First-principles data

## La2S2HF (Pmma)
HSE06 results
unit-cell volume (Z = 2): 225.5 Å³

## Cs2AgAuSe2 (P-6m2)
WC results
volume of the conventional unit cell (6 atoms): 188.7 Å³

## Ca2Pd3Si5 (Ibam)
r2SCAN results
unit cell volume (Z = 4): 688.8 Å³

## PdTeSe (P3m1)
PBEsol results
unit cell volume: 64.13 Å³
number of formula units Z: 1
volume per atom: 21.38 Å³

## Fe3CoPtNi (P4mm)
MACE-MPA-0 (machine-learned potential) results
conventional cell volume (Z = 1): 75.11 Å³

## CoCrS2Br2 (Pmm2)
LDA results
unit cell volume: 116.8 Å³
number of atoms in the cell: 6
volume per atom: 19.47 Å³

## BeHg5Se4Te2 (P3m1)
LDA results
unit-cell volume: 336.7 Å³
number of formula units Z: 1

## Ba2GaNbO6 (P4/mmm)
r2SCAN+D3(BJ)-ATM results
unit cell volume (10 atoms): 131.9 Å³

## WAs (I41md)
LDA results
unit-cell volume (8 atoms): 126.2 Å³
volume per atom: 15.77 Å³

## magnesium hafnate (MgHfO3) (P4mm)
SCAN results
volume of the conventional unit cell (5 atoms): 67.03 Å³

## YWN3 (Pna21)
r2SCAN results
unit-cell volume (Z = 4): 240.8 Å³

## La2Rh4PdAs3 (P-4m2)
MACE-MPA-0 (machine-learned potential) results
unit cell volume (10 atoms): 188.1 Å³

## RbVOBr3Cl (P1)
rVV10 results
unit cell volume (Z = 1): 186.0 Å³

## YAlC (P4/nmm)
r2SCAN results
volume of the conventional unit cell (6 atoms): 100.9 Å³

## AuInTe2 (R-3m)
r2SCAN+SOC results
unit cell volume (hexagonal axes): 319.4 Å³
number of formula units Z: 3

## RuIr2Ge (Fm-3m)
LDA results
volume of the unit cell (Z = 4): 225.9 Å³

## dihafnium silicide (Hf2Si) (I4/mcm)
r2SCAN results
unit-cell volume: 222.4 Å³
number of formula units Z: 4
volume per atom: 18.53 Å³

## Cu4Ag3In3Sn2 (R3m)
PBEsol results
unit cell volume (hexagonal axes): 695.7 Å³
number of formula units Z: 3

## NaI2 (C2/m)
HSE06 results
volume of the conventional unit cell (Z = 4): 481.9 Å³
volume per atom: 40.16 Å³

## Mn4Fe5Co (P4/nmm)
r2SCAN results
unit cell volume: 247.8 Å³
number of atoms in the cell: 20

## monazite-type lanthanum orthovanadate
vdW-DF3-opt2 results
unit cell volume: 331.4 Å³
number of formula units Z: 4

## Sr4NiFe3O12 (Im-3m)
r2SCAN results
unit-cell volume (Z = 2): 442.0 Å³

## cubic caesium lead bromide
revTPSS results
unit-cell volume (5 atoms): 211.2 Å³
volume per atom: 42.23 Å³

## KAu5 (P6/mmm)
r2SCAN results
unit cell volume (Z = 1): 128.3 Å³